VMn2Ru [No. 216] | DFT (r2SCAN) | Fermi-level density of states: 0.87 per eV per atom
Ba2MgAsP [No. 36] | hybrid DFT (HSE06) | calculated lowest direct bandgap: 1.79 eV | calculated SOC-corrected band gap: 1.58 eV
Rb2ZnCrS4 [Fddd] | r2SCAN+rVV10 | Rb 4p electron count per atom (filled states): 6.0 | occupied Rb 4p band centre relative to the VBM: -10.81 eV | Zn 3d electron count per atom (filled states): 10 | occupied Zn 3d band centre relative to the VBM: -6.68 eV | Cr 3d electron count per atom (filled states): 4.8 | occupied Cr 3d band centre relative to the VBM: -2.57 eV
La2PdPt3Ga2 [No. 156] | DFT (r2SCAN) | R(450 nm): 44 % | R(550 nm): 41 % | R(633 nm): 50 % | R(650 nm): 53 %
AlPS4 (aluminum thiophosphate) [No. 112], As_S defect | r2SCAN+rVV10 with HSE06 band edges | photoluminescence linewidth at 300 K for recombination of a valence-band hole with the defect in charge state -1: 0.36 eV
vanadium aluminum carbide (0001)/germanium selenide (100) interface | r2SCAN+rVV10 (remark: this method failed a lab check: work of separation) | ideal work of separation: 2.90 J m-2
Fe2RhO6 [No. 136] | hybrid DFT (HSE06) | calculated band gap in one spin channel: 2.20 eV
ordered Cs0.5Na0.5Br [No. 129], (001) plane strained biaxially by -1.5% | DFT-PBEsol | calculated E_gap: 3.9 eV
Ca3Ag2In4 [No. 12] | DFT (r2SCAN) | Vzz(Ag): 13.0 ×10²¹ V/m² | silver electric field gradient (EFG) asymmetry parameter: 0.03
film of bismuth(0001) on dititanium nitride (101) | r2SCAN+rVV10 | ideal work of separation: 1.80 J m-2 | equilibrium wetting angle θeq: 0 degrees | interfacial distance: 1.71 Å
SrPd4Au2 [I4/mmm] | DFT (r2SCAN) | Re εr at 633 nm wavelength: -2.7 | imaginary relative permittivity (2nk) at 633 nm: 17
CsGdS4 [No. 125] | r2SCAN+rVV10 | distance to the convex hull: 6 meV per atom | cohesive energy: 4.35 eV/atom | density ρ: 4.52 g/cc
Ag6SF2 [No. 162] | DFT (r2SCAN) | calculated E_gap: 0.0 eV
Y8GeSe3S3 [No. 166] | DFT (r2SCAN) | unscreened plasma frequency: 2.47 eV | rms Fermi velocity ⟨v_F²⟩^(1/2): 3.96 ×10⁵ m/s | figure of merit ρ0λ: 34.9 ×10⁻¹⁶ Ω m² | minimum unscreened plasma frequency: 2.02 eV | ħω_p (max): 2.66 eV | resistivity–mean free path product along the best axis: 30.5 ×10⁻¹⁶ Ω m²
Ca3Ga2Si4 [No. 12] | DFT (r2SCAN) | nearest-neighbour Si–Si distance: 2.33 Å | shortest Ga–Si bond length: 2.37 Å | shortest Ca–Si bond length: 3.12 Å | shortest Ca–Ga bond length: 3.13 Å
K2ZnBr4 (potassium tetrabromozincate) [No. 4] | r2SCAN+rVV10 shifted to the HSE06 gap | direct absorption edge (α = 1 μm⁻¹): 5.10 eV | calculated absorption edge offset above Eg: 0.07 eV | direct absorption edge (α = 10 μm⁻¹): 5.79 eV | absorption coefficient at 589 nm from direct transitions: 0.00 per μm | ideal solar cell efficiency for a 0.5 μm thick absorber with direct absorption only: 0.0 %
NiSi on Si(110), with segregated Li | DFT (r2SCAN) | specific interfacial energy: 1.04 J m-2
CeCr2B6 [Immm] | DFT (r2SCAN) | Ce 5d electron count per atom (filled states): 2.2 | EF-referenced center of mass of the occupied Ce 5d partial DOS: -3.89 eV | Ce 4f electron count per atom (filled states): 1.1 | EF-referenced center of mass of the occupied Ce 4f partial DOS: -0.81 eV | Cr 3d electron count per atom (filled states): 5.1 | EF-referenced center of mass of the occupied Cr 3d partial DOS: -2.78 eV
CaYAuTe3 [No. 12] | r2SCAN+rVV10 | average net Bader charge per Ca atom: 1.48 e | average net Bader charge per Y atom: 1.85 e | average net Bader charge per Au atom: -0.42 e | average net Bader charge per Te atom: -0.97 e
Ba5CrN5 [No. 12], neutral V_Ba defect, 4i, frac. coords. 0.34 0 0.01, μ_Ba at the Ba-rich limit | r2SCAN+rVV10 | defect formation energy (no ionic relaxation): 3.99 eV
amorphous Ge35Se36Te29 | r2SCAN with HSE06's shift (remark: a learned potential made the glass; this method failed a lab check: Tauc gap, between like materials) | calculated optical band gap (Tauc): 0.915 eV
Mn4Zn2CN [No. 164] | DFT (r2SCAN) | Vzz(Zn): -4.81 ×10²¹ V/m² | zinc electric field gradient (EFG) asymmetry parameter: 0.08 | magnitude of the Zn quadrupole coupling constant: 14.2 MHz | Zn NQR frequency ν_NQR (highest line): 4.25 MHz | Vzz(C): 0.57 ×10²¹ V/m² | carbon electric field gradient (EFG) asymmetry parameter: 0.20
CsNa8B21O36 [No. 82], Gd_Na defect, on the 8g position, fractional coordinates 0.17, 0.21, 0.26 | hybrid DFT (HSE06) (remark: further charges may be stable; 4f levels left out) | (2+/+) CTL above the VBM: 5.20 eV | (2+/+) CTL below the CBM: 1.36 eV | (+/0) CTL above the VBM: 5.56 eV | (+/0) CTL below the CBM: 1.00 eV
LiMn5N6 [No. 12] | DFT (r2SCAN) | formation energy per atom: -0.6 eV/atom